HfZrTiN3 (space group I4mm); PBEsol; unit cell volume: 131.4 Å³; number of formula units Z: 2; volume per atom: 10.95 Å³
WSSe (space group Cm); GFN1-xTB (tight binding); unit cell volume (Z = 8): 429.5 Å³
CaRu2Ga3 (space group P6/mmm); PET-MAD-S 1.6 (machine-learned potential); unit cell volume (Z = 1): 104.1 Å³
NaPd (space group P63/mmc, no. 194); r²SCAN; unit cell volume (12 atoms): 231.7 Å³
MoNTa (space group P4/nmm, no. 129); PET-MAD-S 1.6 (machine-learned potential); unit cell volume: 74.29 Å³; number of formula units Z: 2
Cs2Se (space group Pnma, no. 62); PBEsol; unit cell volume: 508.0 Å³; number of formula units Z: 4
AsAu4La (space group F-43m, no. 216); r²SCAN; unit cell volume (24 atoms): 501.1 Å³
GeS3SeSn (space group P3m1, no. 156); LDA; unit cell volume: 125.3 Å³; number of formula units Z: 1
TiW3 (space group C2/m); HSE06; unit cell volume (Z = 2): 126.1 Å³
La2Zr2S7 (space group Fd-3m); r²SCAN; unit cell volume (Z = 8): 2196 Å³; volume per atom: 24.95 Å³
ordered Zn0.5Cd0.5CO3 (space group R-3, no. 148); MACE-MPA-0 (machine-learned potential); unit cell volume (hexagonal axes): 326.7 Å³; number of atoms in the cell: 30; volume per atom: 10.89 Å³
Al4C2SSe (space group I-4); PET-OMAD-S (machine-learned potential); unit cell volume (16 atoms): 252.8 Å³
GeS6SrTe (space group P312, no. 149); PBE; unit cell volume: 230.8 Å³; number of atoms in the cell: 9; volume per atom: 25.64 Å³
BiSbTe4 (space group C2/m, no. 12); PBEsol; unit cell volume: 377.1 Å³; number of atoms in the cell: 12
Ga2AlP3 (space group I-4m2); AM05; unit cell volume: 247.0 Å³; number of formula units Z: 2; volume per atom: 20.58 Å³
matlockite-type SrFBr (space group P4/nmm); PET-OMat-S (machine-learned potential); unit cell volume: 136.3 Å³; number of atoms in the cell: 6
FePt6Ag (space group P4/mmm); MACE-MPA-0 (machine-learned potential); unit cell volume (Z = 1): 123.2 Å³
Ni2PbSn3Zn (space group Cm, no. 8); MACE-MPA-0 (machine-learned potential); unit cell volume (Z = 4): 585.3 Å³
CoFeRh8 (space group Cmmm, no. 65); r²SCAN; unit cell volume: 269.0 Å³; number of formula units Z: 2
LiGa3 (space group I4/mmm); PBE; unit cell volume: 271.0 Å³; number of atoms in the cell: 16
HgKSnTe4Tl (space group I222, no. 23); r2SCAN0; unit cell volume: 541.6 Å³; number of formula units Z: 2
BaSrAu2Sn (space group C2); PET-MAD-S 1.6 (machine-learned potential); unit cell volume: 289.4 Å³; number of atoms in the cell: 10
CsZn5Cl11 (space group C2/m); r2SCAN+rVV10; unit cell volume (34 atoms): 839.8 Å³
AuNi2Si (space group I4/mcm); r²SCAN; unit cell volume (Z = 4): 203.3 Å³